At the WC level, the Hf-Nb-Ru-Zn compound HfNbRuZn (space group I4/mmm, No. 139) shows a DOS within ~0.2 eV of EF of 0.803 states/eV per atom.
According to optB86b-vdW, LaCoIrAsP (space group C222, No. 21) has a DOS within ~0.2 eV of EF of 0.683 states/eV per atom.
According to HSE, ordered Ni2Ge0.5Si0.5 (space group P4/mmm, No. 123) has a DOS within ~0.2 eV of EF of 0.235 states/eV per atom.
According to r²SCAN, La2Ag2SiAl (space group P3m1, No. 156) has a DOS within ~0.2 eV of EF of 0.664 states/eV per atom, an isotropically averaged Drude plasma energy of 2.895 eV, a free-carrier plasma energy in the ab plane of 3.328 eV, a Drude plasma frequency for light polarized along c of 1.732 eV, a ρ × λ (directional average) of 27.75 10⁻¹⁶ Ω m² and a basal-plane ρλ of 21.14 10⁻¹⁶ Ω m².
At the GGA-PBEsol level, the Nb-Pt compound NbPt3 (space group I4/mmm, No. 139) (+2.4% biaxial strain parallel to (001), zero out-of-plane strain) (remark: doubtful: the average over energy may be far from the value at the Fermi level itself, and can even change the other way) shows a DOS within ~0.2 eV of EF of 0.519 states/eV per atom.
According to WC+SOC, the Be-Zr compound Be5Zr (space group P6/mmm, No. 191) has a DOS within ~0.2 eV of EF of 0.292 states/eV per atom.
At the GGA-PBEsol level, lutetium indium nitride (Lu6In2N) (space group Fm-3m, No. 225) (same cell size and shape as Sc6In2N) shows a DOS within ~0.2 eV of EF of 0.651 states/eV per atom, a Hill shear modulus of 67.09 GPa, an isotropic Young's modulus in the Voigt–Reuss–Hill (VRH) scheme of 169.7 GPa, an elastic tensor component C11 of 194.4 GPa, an elastic tensor component C12 of 83.00 GPa and an elastic tensor component C44 of 75.97 GPa.
According to HSE, PdAgZnGa (space group F-43m) has a DOS within ~0.2 eV of EF of 0.244 states/eV per atom, a mean carrier speed at the Fermi energy of 13.70 10⁵ m/s, a Hill shear modulus of 29.97 GPa, an isotropic Young's modulus in the Voigt–Reuss–Hill (VRH) scheme of 83.00 GPa, an elastic tensor component C11 of 133.3 GPa and an elastic tensor component C12 of 112.9 GPa.